Computed values

Within r2SCAN+rVV10 with HSE06 band edges, N on I's site in α-TiNI [Pmmn] (in equilibrium with the phases into which the crystal would decompose) (remark: further charges may be stable) is found to have a formation energy for E$_{F}$ in the middle of the band gap of 2.44 eV.

Within r2SCAN with HSE06 band edges, a substitutional Er impurity at the Ca site in CaMg$_{3}$GeN$_{4}$ [Cm] (chemical potentials set by the host's decomposition products) (remark: further charges may be stable) is found to have a formation energy for E$_{F}$ in the middle of the band gap of 0.85 eV.